Computed values

Task: estimate the r2SCAN result for ZrHfO (space group P3m1).
Answer: states at the Fermi level 0.24 per eV per atom

Task: estimate the r2SCAN result for Pt2AuAl (space group P4/mmm).
Answer: states at the Fermi level 0.24 per eV per atom

Task: estimate the r2SCAN result for InPtMg3 (space group Pmmn).
Answer: states at the Fermi level 0.33 per eV per atom

Task: estimate the r2SCAN result for Ga4Ir2CoLa (space group R-3m).
Answer: states at the Fermi level 0.46 per eV per atom

Q: What does r2SCAN give for Zn2Au4Pu3 (space group C2/m)?
A: The states at the Fermi level is 0.67 per eV per atom.

Q: What does r2SCAN give for CuNi3Sr2Si2 (space group P3m1)?
A: The states at the Fermi level is 0.47 per eV per atom.

Task: estimate the r2SCAN result for AgPt5Mg6 (space group P2/m).
Answer: states at the Fermi level 0.22 per eV per atom

Task: estimate the r2SCAN result for Ta2TiTe4 (space group C2/m).
Answer: states at the Fermi level 0.37 per eV per atom

Task: estimate the r2SCAN result for PtPd2RhGe2 (space group Pmc21).
Answer: states at the Fermi level 0.24 per eV per atom

Task: estimate the r2SCAN result for ZnSc4GeC2 (space group P-6m2).
Answer: states at the Fermi level 0.25 per eV per atom

Task: estimate the r2SCAN result for TiRhMnS4 (space group Cm).
Answer: states at the Fermi level 0.27 per eV per atom

Q: What does r2SCAN give for FeCrLaC2 (space group I-4m2)?
A: The states at the Fermi level is 0.44 per eV per atom.